DFT results

| Compound | Space group | Method | Formation energy [eV atom⁻¹] |
|---|---|---|---|
| BaPtAl | Pnma | r²SCAN | -0.8 |